mBEEF run on CaCu2Pb2Sc [#164] finished: calculated energy band gap = 0.00 eV
HSE06 hybrid DFT run on GaNi2Se3 [#9] finished: calculated energy band gap = 1.16 eV
HSE06 hybrid DFT run on BaF8Sc2 [#5] finished: calculated energy band gap = 8.87 eV
r2SCAN meta-GGA run on AuGeN [R-3m] (remark: without spin-orbit coupling) finished: calculated energy band gap = 0.06 eV